orthorhombic CoPSe (Pbca) was studied in r2SCAN with spin–orbit coupling (remark: The undoped crystal's own electrons and holes change the coefficient by 10 μV/K or more up to 10¹⁹ per cm³ at 900 K, and the second set's often at heavier doping and lower temperature too. Those values hang on the gap, and on giving electrons and holes the same relaxation time. r2SCAN usually makes a gap too narrow), where its Seebeck coefficient S (undoped, DOS scattering, 600 K) equals 167 μV K⁻¹ and its Seebeck coefficient S (undoped, DOS scattering, 900 K) equals 88 μV K⁻¹.